Computed values

PBEsol+DMFT run on TiFe2In (P4/mmm) finished: Sommerfeld coefficient γ = 32.868 mJ/(mol K²)
PBEsol+DMFT run on cubic perovskite BaMoO3, [001] axis strained uniaxially by +1% finished: Sommerfeld coefficient γ = 8.535 mJ/(mol K²)
PBEsol+DMFT run on Co2B (I4/mcm), under biaxial strain of -1.2% in the (001) plane finished: Sommerfeld coefficient γ = 29.592 mJ/(mol K²) [experimental value: unstrained Co2B (I4/mcm): Sommerfeld coefficient = 13.401 mJ/(mol K²)]
PBEsol+DMFT run on TiAsSe (C2/m) finished: Sommerfeld coefficient γ = 1.137 mJ/(mol K²)
PBEsol+DMFT run on MnTa2S6 (C2/m) finished: Sommerfeld coefficient γ = 24.201 mJ/(mol K²)
PBEsol+DMFT run on TiAl3N4 (I4/mmm) finished: Sommerfeld coefficient γ = 9.888 mJ/(mol K²)
PBEsol+DMFT run on FeGaAl (I4mm) finished: Sommerfeld coefficient γ = 1.461 mJ/(mol K²)
PBEsol+DMFT run on Y7CoIrTe2 (Cm) finished: Sommerfeld coefficient γ = 22.40 mJ/(mol K²)
PBEsol+DMFT run on TiNbSn2As2 (P4mm), under biaxial strain of +1.5% in the (001) plane finished: Sommerfeld coefficient γ = 4.884 mJ/(mol K²)
PBEsol+DMFT run on HfNb2Se6 (C2/m) finished: Sommerfeld coefficient γ = 15.615 mJ/(mol K²)
PBEsol+DMFT run on Sc2Co3Ga (R-3m) finished: Sommerfeld coefficient γ = 19.530 mJ/(mol K²)
PBEsol+DMFT run on La2CoRh2Ni (C2/m) finished: Sommerfeld coefficient γ = 15.912 mJ/(mol K²)